Calculated properties

formula; method; remark; result
glassy Te₇₃As₁₇Ge₁₀; r²SCAN with HSE06's shift; "a learned potential made the glass; this method failed a lab check: Tauc gap, between like materials"; calculated Tauc band gap 0.508 eV
amorphous Si73Al27 oxynitride with 58% N; r²SCAN with HSE06's shift; a learned potential made the glass; "calculated Tauc band gap 5.057 eV; refractive index n at λ = 633 nm 1.857"
glassy Zr₀.₅₆Hf₀.₁₇Si₀.₁₇Y₀.₁OxNy (N/(N+O) = 0.15); r²SCAN with HSE06's shift; a learned potential made the glass; "calculated Tauc band gap 4.12 eV; refractive index n at λ = 633 nm 2.159"
amorphous Si26Ag23Se51; r²SCAN with HSE06's shift; "a learned potential made the glass; this method failed a lab check: Tauc gap, between like materials"; calculated Tauc band gap 1.657 eV
amorphous Si90Zr10 oxynitride with 67% N; r²SCAN with HSE06's shift; a learned potential made the glass; "calculated Tauc band gap 3.519 eV; refractive index n at λ = 633 nm 1.949"
amorphous Si73B27 oxynitride with 71% N; r²SCAN with HSE06's shift; a learned potential made the glass; "calculated Tauc band gap 4.57 eV; refractive index n at λ = 633 nm 1.858"
glassy Ta₂O₅-ZrO₂ (40 mol% ZrO₂, balance Ta₂O₅); r²SCAN with HSE06's shift; a learned potential made the glass; "calculated Tauc band gap 4.649 eV; refractive index n at λ = 633 nm 2.132"
glassy Ta₂O₅-ZrO₂-TiO₂ (37.9 mol% Ta₂O₅ and 19.3 mol% TiO₂, balance ZrO₂); r²SCAN with HSE06's shift; a learned potential made the glass; "calculated Tauc band gap 4.556 eV; refractive index n at λ = 633 nm 2.130"